Simulation summary

1. Ca$_{4}$Se$_{3}$S (space group P4/mmm): r2SCAN+rVV10 F$_{vib}$ including zero-point energy at 50 K 31 meV per atom, F$_{vib}$ including zero-point energy at 100 K 27 meV per atom, F$_{vib}$ including zero-point energy at 200 K 9 meV per atom, F$_{vib}$ including zero-point energy at 298 K -20 meV per atom, F$_{vib}$ including zero-point energy at 600 K -151 meV per atom, F$_{vib}$ including zero-point energy at 1000 K -385 meV per atom
2. Pd4Au3In4 (space group Immm): r²SCAN mean imaginary part of the interband dielectric function from 800 to 2500 nm 46
3. ZrVCu$_{2}$Pb$_{4}$ (space group P4mm): HSE06 calculated E$_{gap}$ 0.00 eV
4. Ag$_{2}$CuGeSe$_{4}$ (space group I$\bar{4}$): SevenNet-l3i5 (machine-learned potential) VRH shear modulus G 11.12 GPa, VRH-averaged elastic modulus E 31.08 GPa, stiffness matrix element C11 61.00 GPa, stiffness matrix element C12 50.04 GPa, stiffness matrix element C13 44.95 GPa, stiffness matrix element C33 54.82 GPa
5. K3 Rb1 Sb2 Zn1 (space group P63/mmc, no. 194): HSE06 calculated direct gap E$_{g}$^dir 1.59 eV, calculated E$_{gap}$ with SO coupling 1.42 eV, calculated lowest direct energy gap with spin–orbit effects 1.42 eV
6. BaCuBiS$_{3}$ (space group P2$_{1}$/m), uniaxial strain ∥ [010]: +1.5%: r²SCAN CBM effective mass 0.40 mₑ
7. tetragonal magnesium orthotitanate, Al substituting for Mg, 4a position with (x, y, z) = (0, 0.25, 0): r2SCAN with HSE06 band edges (remark: further charges may be stable) (+/0) donor level above the valence band 4.01 eV, (+/0) donor level below the conduction band 1.22 eV
8. HfTi$_{2}$Te (space group Pnma): r²SCAN formation energy per atom -0.41 eV/atom
9. BaTi3(BO3)4 (space group C2): r2SCAN+U largest phonon frequency in the Brillouin zone 1442 cm⁻¹, maximum longitudinal phonon frequency at the Gamma point 1442 cm⁻¹, DOS-weighted average phonon frequency ω$_{av}$ 518 cm⁻¹, Debye temperature from the first moment of the phonon density of states 993 K, largest gap in the vibrational density of states (VDOS) 138 cm⁻¹, zero-point vibrational energy (ZPVE) 96.3 meV per atom
10. Ti$_{2}$Ge (space group P$\bar{6}$2m): r²SCAN Ti 3d electron count per atom (filled states) 2.9, band center ε_3d − E$_{F}$ of occupied Ti states -1.36 eV, Ge 4s electron count per atom (filled states) 1.4, band center ε_4s − E$_{F}$ of occupied Ge states -9.07 eV, Ge 4p electron count per atom (filled states) 3.3, band center ε_4p − E$_{F}$ of occupied Ge states -2.96 eV
11. Sr$_{2}$MgTeO$_{6}$ (space group C2/m), (31$\bar{1}$) facet: r2SCAN+rVV10 surface energy per unit area 1.57 J/m2
12. La$_{2}$PdZn (space group P2$_{1}$/m): r²SCAN nearest-neighbour Pd–Zn distance 2.83 Å, nearest-neighbour La–Pd distance 2.95 Å
13. Ca$_{3}$Hf$_{2}$PbO$_{9}$ (space group P$\bar{3}$m1): r²SCAN frequency of the lowest Γ-point optical mode (negative values denote imaginary frequencies) -213.8 cm⁻¹, average electronic part of the relative permittivity 4.127, mean long-wavelength refractive index 2.031, n$_{e}$ − n$_{o}$ 0.007
14. BaZn$_{3}$ScGaO$_{7}$ (space group P6$_{3}$mc): r²SCAN electron effective mass in the ab plane 0.35 mₑ, m$_{e}$*[001] 0.36 mₑ
15. Ca$_{3}$YPd$_{4}$ (space group P4/mmm): r²SCAN unscreened free-carrier plasma energy ħω_p 4.77 eV, lowest unscreened intraband plasma energy over electric-field directions 4.55 eV, position of the lowest plasmon resonance 9.88 eV, Q$_{LSP}$ (−ε′/ε″) at 633 nm 1.3, solar-weighted absorptance of an optically thick sample 33 %, visible light transmission (VLT) through a 10 nm film 48 %
16. CsRbK2Pt2Te4 (space group C2), +1% biaxial strain in the (010) plane: DD-r2SCANH+SOC calculated direct band gap 2.271 eV